Within r²SCAN, Zr6MoTe2 (space group P-62m) is found to have a DOS at E_F of 0.84 per eV per atom.
Within r2SCAN+rVV10 with HSE06 band edges, 1L-PdS2/1L-MoSTe (remark: this method failed a lab check: barrier for holes) is found to have a valence band discontinuity ΔE_v (positive if higher in MoSTe) of 1.401 eV.
rhombohedral NpH2Br (space group R-3m, rhombohedral) was studied in r2SCAN+rVV10, where its mean Bader effective charge Q_B of Np equals 1.84 e, its mean Bader effective charge Q_B of H equals -0.60 e and its mean Bader effective charge Q_B of Br equals -0.63 e.
Within r2SCAN+rVV10, monoclinic TiMn2Tl2Te6 (space group C2/m, monoclinic) is found to have a shortest Ti–Te distance of 2.78 Å, a shortest Mn–Te distance of 2.79 Å and a shortest Tl–Te distance of 3.30 Å.
Within r²SCAN, ZrAuSn2 (space group P4/nmm) is found to have a Zr 4d electron count per atom (filled states) of 3.2, an E_F-referenced center of mass of the occupied Zr 4d partial DOS of -2.10 eV, an Au 5d electron count per atom (filled states) of 9.7, an E_F-referenced center of mass of the occupied Au 5d partial DOS of -4.95 eV, a Sn 5s electron count per atom (filled states) of 1.4 and an E_F-referenced center of mass of the occupied Sn 5s partial DOS of -7.63 eV.
Within PET-OMat-S (machine-learned potential), tetragonal SnCu2BeTe4 (space group I-4, tetragonal) is found to have a wavenumber of the lowest-lying optical phonon at the Brillouin zone centre (negative if imaginary) of 55.68 cm-1, an isotropic average of the lattice thermal conductivity tensor at 300 K of 6.637 W/(m K), a 300 K lattice thermal conductivity (LTC) transverse to the c axis of 6.914 W/(m K), a κ_L along the c axis at 300 K of 6.083 W/(m K) and an average lattice thermal conductivity of the isotopically pure crystal at 300 K of 6.787 W/(m K).
glassy La0.49Al0.23Zr0.16Sc0.12O1.58 was studied in r2SCAN+rVV10 (remark: a learned potential made the glass), where its density equals 5.38 g/cm3.
Within r²SCAN, trigonal potassium hexafluororhodate(IV) (space group P-3m1, trigonal) is found to have an electric field gradient V_zz at K of 0.072 ×10²¹ V/m², a K-site field-gradient asymmetry parameter of 0.00, an absolute value of eQV_zz/h at the potassium nucleus of 0.105 MHz, a highest ν_NQR(K) of 0.052 MHz, an electric field gradient V_zz at Rh of 22.4 ×10²¹ V/m² and a Rh-site field-gradient asymmetry parameter of 0.00.
BaPdSnSi2 (space group I4mm) was studied in HSE06, where its wavenumber of the lowest-lying optical phonon at the Brillouin zone centre (negative if imaginary) equals 86.85 cm-1.
The (210) face of cubic HfSr6O8 (space group Fm-3m, cubic) (Sr2O2 (out of Sr4O2) termination above O, from the bulk band edges) was studied in HSE06, where its surface electron affinity χ equals 0.22 eV.
monoclinic LaTeO4F (space group C2/m, monoclinic) was studied in HSE06, where its computed E_gap equals 5.05 eV.
Within r²SCAN, hexagonal PtLaAs (space group P63/mmc, hexagonal) is found to have an ε_1 at 633 nm of 7.8 and an imaginary relative permittivity (2nk) at 633 nm of 12.
trigonal ScCuSe2 (space group P3m1, trigonal) was studied in PET-OMat-S (machine-learned potential), where its G_Hill equals 29.32 GPa, its Hill-averaged Young's modulus equals 77.23 GPa, its c11 equals 116.3 GPa, its c12 equals 48.72 GPa, its c13 equals 47.98 GPa and its c33 equals 111.9 GPa.
monoclinic RhBa4I2Cl (space group P2/m, monoclinic) was studied in r2SCAN+rVV10, where its lightness in the CIE L*a*b* color space equals 57, its CIE 1976 a* coordinate equals -1, its b* coordinate in CIELAB colour space equals -3 and its CIELAB chroma C* equals 3.
Bi4Ti3O12 (space group Aea2) was studied in r²SCAN, where its valence-band separation E_v1 − E_v2 equals 0.00 eV.
trigonal PtZrHfTe6 (space group P3m1, trigonal) was studied in rev-vdW-DF2, where its volume per atom equals 28.5 A^3/atom.